DFT results

We ran r2SCAN+U, by a search for non-collinear orders on Fe2GeO5 (Pbam) and found that its net moment μ_net with unconstrained spin directions is 0.00 μB per formula unit.